LaScP2 in R-3m, (10-10) surface, 11.5 Å film; r2SCAN meta-GGA; E_vac − EF 2.99 eV
monoclinic Ba2N2I in C2/c; r2SCAN meta-GGA; volume 27.3 A^3/atom
triclinic CrTiF6 in P-1; r²SCAN+U shifted to the HSE06 gap; calculated excess of the optical onset over the energy gap 0.12 eV; E_onset (direct absorption, α = 10/μm) 3.10 eV; direct-transition absorption coefficient α(589 nm) 0.00 per μm; maximum theoretical PV efficiency for a 0.5-micrometer-thick absorber (direct absorption only) 6.8 %
trigonal RbHgRuBr6 in P312; r²SCAN+rVV10; spacing between the uppermost valence band and the next one of like spin 0.04 eV
YRhAl2 in Cmcm; r2SCAN meta-GGA; N(EF) 0.61 per eV per atom
tetragonal Ca4MgAg5 in P4/mmm; r2SCAN meta-GGA (remark: metallic, and in good metals electrons carry most of the heat); B/G 2.39; longitudinal sound velocity 3.68 km s⁻¹; transverse sound velocity 1.91 km s⁻¹; average sound speed v_avg 2.13 km s⁻¹; characteristic Debye temperature Θ 221 K; minimum lattice thermal conductivity κ_min 0.51 W m-1 K-1
tetragonal YScZr6Cu4 in I4mm; r²SCAN+SOC; volume 19.9 A^3/atom
orthorhombic CaYAgSe2S in Cmcm; r2SCAN meta-GGA; elastic modulus c44 4.6 GPa; elastic modulus c55 25.6 GPa; elastic modulus c66 31.3 GPa